First-principles data

With r2SCAN meta-GGA, we obtain for B3CsO5 (P212121, orthorhombic) a rms displacement at 298 K (O, a) of 0.135 Å, a rms displacement at 298 K (O, b) of 0.088 Å and a rms displacement at 298 K (O, c) of 0.137 Å. With r²SCAN+rVV10, we obtain for Cs2O2Se2U (C2/m, monoclinic) a rms displacement at 298 K (O, a) of 0.113 Å, a rms displacement at 298 K (O, b) of 0.133 Å, a rms displacement at 298 K (O, c) of 0.149 Å, a rms displacement at 298 K (Se, a) of 0.146 Å, a rms displacement at 298 K (Se, b) of 0.106 Å and a rms displacement at 298 K (Se, c) of 0.113 Å. Calculations on orthorhombic perovskite CoO3Y with r²SCAN+U yield a rms displacement at 298 K (Y, a) of 0.060 Å, a rms displacement at 298 K (Y, b) of 0.060 Å, a rms displacement at 298 K (Y, c) of 0.063 Å, a rms displacement at 298 K (Co, a) of 0.051 Å, a rms displacement at 298 K (Co, b) of 0.049 Å and a rms displacement at 298 K (Co, c) of 0.051 Å. Calculations on Al2AsBi (I-42d, tetragonal) with r²SCAN+rVV10 yield a rms displacement at 298 K (Al, c) of 0.104 Å, a rms displacement at 298 K (Al, perpendicular to c) of 0.104 Å, a rms displacement at 298 K (Bi, c) of 0.102 Å, a rms displacement at 298 K (Bi, perpendicular to c) of 0.098 Å, a rms displacement at 298 K (As, c) of 0.092 Å and a rms displacement at 298 K (As, perpendicular to c) of 0.095 Å. Calculations on wurtzite-derived MoN4Zn3 with r2SCAN meta-GGA yield a rms displacement at 298 K (Zn, a) of 0.078 Å, a rms displacement at 298 K (Zn, b) of 0.079 Å, a rms displacement at 298 K (Zn, c) of 0.080 Å, a rms displacement at 298 K (Mo, a) of 0.056 Å, a rms displacement at 298 K (Mo, b) of 0.057 Å and a rms displacement at 298 K (Mo, c) of 0.060 Å.